DFT results

BiSb3Te6 [R-3m], interstitial Bi by DFT-HSE06 => trap level E$_t$ − E$_v$ (3+/2+) 0.52 eV, trap depth E$_c$ − E$_t$ (3+/2+) 0.00 eV
MoTeO$_6$ [R$\bar{3}$, rhombohedral], $\mathrm{Nb_{Mo}}$ center by DD-RSH-CAM (remark: further charges may be stable) => trap level E$_t$ − E$_v$ (3+/-) 1.62 eV, trap depth E$_c$ − E$_t$ (3+/-) 1.85 eV